First-principles data

When La2PdAl2 (No. 12) is calculated with r2SCAN, the volume of the unit cell (Z = 4) is 484.2 Å³ and the volume per atom is 24.21 Å³.

We ran r²SCAN+rVV10 on Sr3Ca3SiS8 (No. 166) and found that its volume of the unit cell (hexagonal axes) is 1137 Å³, its number of formula units Z is 3 and its volume per atom is 25.27 Å³.

When LiAuCl2 (No. 132) is calculated with rev-vdW-DF2, the volume of the unit cell (Z = 2) is 206.2 Å³.

When W4SSe7 (No. 156) is calculated with MACE-MPA-0+D3(BJ) (machine-learned potential), the volume of the unit cell is 243.6 Å³ and the number of atoms in the cell is 12.